Calculated properties

* trigonal Zr6ON [P-31c, #163]: r2SCAN meta-GGA worst-axis resistivity scaling figure of merit ρ0 × λ 32.5 ×10⁻¹⁶ Ω m²
* tetragonal Sr2OTe [P4/nmm, #129]: AFQMC on the volume (against r²SCAN) AFQMC volume correction -1.0 %
* chalcopyrite CuGaS2 [I-42d], interstitial Ga: r²SCAN with HSE06 band edges PL FWHM (300 K, hole capture, initial charge -1) 0.34 eV
* orthorhombic NaCuTiS3 [Pnma, #62], substitutional fluorine on the sulfur site, site 4c at 0.09 0.25 0.57, in the growth that favours it most: r²SCAN with HSE06 band edges defect formation enthalpy with the Fermi energy at midgap 0.62 eV
* monoclinic KNaMn2F6 [Cm, #8]: r²SCAN+U valence-band hole effective mass at an angle of 12° to the reciprocal axis a* 8.7 m0, effective mass of holes at 12° to the c-axis 20 m0, hole effective mass along b 29 m0
* CoIr [P-6m2]: r²SCAN + spin-orbit coupling orbital moment of Co for c-axis magnetisation 0.112 μB
* cubic Co7Ga [Fm-3m, #225]: DFT (PBEsol) min. optical phonon freq. at Γ (imag. as negative) 90.76 cm^-1
* tetragonal SrAg4 [I4/mmm, #139]: DFT (PBEsol) average DOS within approximately ±0.2 eV of the Fermi level 0.333 states/eV per atom, intraband plasma frequency ωp (isotropic average) 5.800 eV, basal-plane Drude plasma energy ħω_p 5.900 eV, ωp ∥ c 5.596 eV, directionally averaged resistivity–mean free path product 13.68 10⁻¹⁶ Ω m², in-plane ρλ product 13.04 10⁻¹⁶ Ω m²
* behoite (Be(OH)2): r2SCAN meta-GGA C11 105 GPa, C12 5.0 GPa, C13 40.3 GPa, C22 121 GPa, C23 51.7 GPa, C33 98.6 GPa
* tetragonal MoPt3Al2 [P4/mmm, #123], on the lattice of MoRh3Al2: DFT (PBEsol) theoretical band gap 0.00 eV
* monoclinic TiAs2O7 [P2_1/c, #14]: r2SCAN meta-GGA Bader partial charge averaged over Ti sites 2.45 e, Bader partial charge averaged over As sites 2.90 e, Bader partial charge averaged over O sites -1.18 e
* orthorhombic Ba2CaPd3O6 [Fmmm, #69]: HSE06 hybrid DFT theoretical band gap 3.06 eV
* Ba4P2O [Cmce], -0.5% biaxial strain in the (001) plane: r2SCAN meta-GGA (remark: doubtful) average high-frequency dielectric constant 7.007, mean long-wavelength refractive index 2.647
* monoclinic Zr3C2O(10-1) surface [C2/m, #12], terminated by Zr3C2O over Zr3C2O: r2SCAN meta-GGA γ_surf 1.69 J m-2
* Na on 6H-SiC(0001): r2SCAN meta-GGA interface energy E_int 1.94 J m-2
* GaAs0.4375Sb0.5625/GaSb on GaSb(110): HSE06 + spin-orbit coupling conduction band step from GaAs0.4375Sb0.5625 to GaSb 0.640 eV, valence band step from GaSb to GaAs0.4375Sb0.5625 -0.111 eV, theoretical Eg(GaAs0.4375Sb0.5625) 0.064 eV, theoretical Eg(GaSb) 0.593 eV